Simulation summary

Pt6 Ti1 Zr1 [P4/mmm] by r2SCAN -> reflectivity at 450 nm 60 %, reflectivity at 550 nm 62 %, reflectivity at 633 nm 59 %, reflectivity at 650 nm 59 %
Br1 Cl6 Mo1 Rb2 [P1] by r²SCAN+U+rVV10 -> formation energy -1.40 eV/atom
Hf1 Mo1 Ni1 Ti1 [P4mm], using the HfTiMoPd cell parameters by r2SCAN -> density of states within about 0.2 eV of the Fermi energy 0.835 states/eV per atom, mean Fermi speed 3.430 10⁵ m/s, ħω_p (directional average) 4.444 eV, intraband plasma frequency ωp (E ∥ ab) 4.712 eV, intraband plasma energy for polarisation parallel to the c axis 3.852 eV, ρ0λ averaged over transport directions 10.51 10⁻¹⁶ Ω m²
Ca3 Na2 Pa1 Se6 [C2/m] by r²SCAN+rVV10 -> energy separation to the next valence band of the same spin 1.70 eV, depth of the opposite-spin valence-band top below the VBM 1.62 eV
LaPtAl2Si [I4mm] by r2SCAN -> La 5d projected DOS at the Fermi level (states/eV per La atom) 0.37, La 4f projected DOS at the Fermi level (states/eV per La atom) 0.063, Pt 5d projected DOS at the Fermi level (states/eV per Pt atom) 0.11, Al 3p projected DOS at the Fermi level (states/eV per Al atom) 0.20, Si 3p projected DOS at the Fermi level (states/eV per Si atom) 0.15
TiO2-II, mobile holes (h⁺) by HSE06 + SOC -> thermoelectric power (TEP) at 300 K with doping of 1e+18 per cubic centimetre 611 μV K⁻¹, thermoelectric power (TEP) at 300 K with doping of 1e+19 per cubic centimetre 414 μV K⁻¹, thermoelectric power (TEP) at 300 K with doping of 1e+20 per cubic centimetre 230 μV K⁻¹, thermoelectric power (TEP) at 300 K with doping of 1e+21 per cubic centimetre 94 μV K⁻¹
Co2ZnSn [Fm-3m] by r2SCAN -> Co 3d projected DOS at the Fermi level (states/eV per Co atom) 0.60, Zn 3d projected DOS at the Fermi level (states/eV per Zn atom) 0.015, Sn 5s projected DOS at the Fermi level (states/eV per Sn atom) 0.018, Sn 5p projected DOS at the Fermi level (states/eV per Sn atom) 0.19
Cs2Al2O(AsO4)2 [P-1], at 300 K by r2SCAN -> cubic force at classical thermal amplitudes (% of harmonic) 16
Ba1 F8 Y2 [C2/m], 300 K by r2SCAN -> phononic part of the thermal conductivity for heat flow along the crystallographic a axis 3.0 W/(m K), lattice thermal conductivity κl in the b direction 2.5 W/(m K), LTC along the c-axis 3.2 W/(m K) [measured: thermal conductivity 3.5 W/(m K) (monoclinic, 300 K)]
In1 Ru2 Ti1 [P4/mmm] by r2SCAN -> electronic DOS at the Fermi energy 0.76 per eV per atom
Fe3NiB2 [Fmm2] by r2SCAN -> unscreened intraband plasma energy 4.12 eV, lowest principal unscreened plasma frequency 4.04 eV, lowest plasmon energy ħω_pl 23.19 eV, solar absorptance of an opaque sample 41 %, visible light transmittance of a 10 nm film 22 %, width of the hyperbolic region 0.00 eV
Cl8 Cu1 Fe2 [C2/m] by r²SCAN+U+rVV10 -> conduction-band effective mass along c 12 m_0, electron effective mass along [010] 26 m_0